First-principles data

When BeLi$_{2}$S$_{4}$Si [I$\bar{4}$, No. 82] is calculated with HSE, the cell volume is 284.0 Å³ and the number of formula units Z is 2. We ran PET-OMat-S (machine-learned potential) on CrNi$_{3}$ [R$\bar{3}$m, No. 166] and found that its cell volume (hexagonal axes, Z = 3) is 131.0 Å³ and its volume per atom is 10.91 Å³.